r2SCAN+rVV10 gives a Cu<sub>3</sub>TaSe<sub>4</sub>(110) (P-43m)/LaAlO<sub>3</sub>(10-14) (R-3c) junction a d<sub>min</sub> (film–substrate) of 1.94 angstrom. r2SCAN+rVV10 shifted to the HSE06 gap gives Sn2BrCl3 (C2/m) a long-wavelength limit of the optical refractive index n<sub>∞</sub> of 2.09, a high-frequency dielectric constant ε<sub>∞</sub> of 4.37, a n at 589 nm of 2.18, a birefringence Δn at long wavelengths of 0.157, a 589 nm birefringence of 0.182 and an Abbe number V<sub>d</sub> of 16. r2SCAN+rVV10 predicts that CuGaGeP3 (P2221) (no spin) has a mass density of 4.36 g/cm3, an E<sub>coh</sub> per atom of 3.86 eV per atom and a DOS at E<sub>F</sub> of 0.409 per eV per atom. r2SCAN meta-GGA gives Zr3NiPd3As4 (Pm) a C<sub>11</sub> of 190 GPa, a C<sub>12</sub> of 101 GPa, a C<sub>13</sub> of 90.2 GPa, a C<sub>22</sub> of 201 GPa, a C<sub>23</sub> of 107 GPa and a C<sub>33</sub> of 248 GPa. r2SCAN+rVV10 gives AuGe4Te5 (I4/mmm) an Au 5d PDOS at E<sub>F</sub> (states/eV/Au atom) of 0.20, a Ge 4s PDOS at E<sub>F</sub> (states/eV/Ge atom) of 0.066, a Ge 4p PDOS at E<sub>F</sub> (states/eV/Ge atom) of 0.092, a Te 5s PDOS at E<sub>F</sub> (states/eV/Te atom) of 0.011 and a Te 5p PDOS at E<sub>F</sub> (states/eV/Te atom) of 0.26. r2SCAN meta-GGA gives the Sr-Pt-Ga compound Sr<sub>3</sub>Pt<sub>4</sub>Ga<sub>4</sub> (Immm, orthorhombic) a density of states at the Fermi energy including spin-orbit interaction of 0.51 per eV per atom. PBEsol+D3 predicts that the (001) surface of Ca2LaSbO6 (P21/c) (8.2 Å film) (remark: doubtful: it includes the strain energy of another functional's geometry) has a surface formation energy of 1.41 J/m2. r2SCAN+U gives FeScTeO<sub>6</sub> (P4<sub>2</sub>nm, tetragonal) a mean Bader effective charge Q<sub>B</sub> of Fe of 2.00 e, a mean Bader effective charge Q<sub>B</sub> of Sc of 2.16 e, a mean Bader effective charge Q<sub>B</sub> of Te of 3.47 e and a mean Bader effective charge Q<sub>B</sub> of O of -1.27 e. GW (G0W0@r2SCAN) gives Ba<sub>3</sub>Er<sub>4</sub>O<sub>9</sub> (barium erbium oxide) (R32, rhombohedral) (remark: 4f levels left out) a computed E<sub>g</sub>^dir of 5.24 eV, a quasiparticle weight at the valence band maximum of 0.77 and a spectral weight of the quasiparticle peak at the CBM of 0.84. HSEsol gives Ta<sub>3</sub>CrAl<sub>2</sub>C<sub>2</sub> (tantalum chromium aluminum carbide) (P3m1, trigonal) an electronic DOS in a window of about ±0.2 eV centered on the Fermi energy of 0.274 states/eV per atom. r2SCAN+rVV10 predicts that AuGe<sub>2</sub>Se<sub>2</sub> (C2/m, monoclinic) has an unscreened plasma frequency of 2.24 eV, an rms Fermi velocity ⟨v_F²⟩^(1/2) of 4.41 ×10⁵ m/s, a ρλ of 49.5 ×10⁻¹⁶ Ω m², a smallest principal plasma frequency of 1.10 eV, a largest principal value of ω<sub>p</sub> of 3.02 eV and a resistivity–mean free path product along the best axis of 31.1 ×10⁻¹⁶ Ω m². r2SCAN meta-GGA gives Ca<sub>2</sub>MgPtAl<sub>3</sub>Ge<sub>2</sub> (Amm2, orthorhombic) a distance between the nearest platinum and aluminum atoms of 2.62 angstrom, a distance between the nearest aluminum and germanium atoms of 2.64 angstrom, a distance between the nearest magnesium and platinum atoms of 2.72 angstrom and a distance between the nearest calcium and germanium atoms of 2.97 angstrom.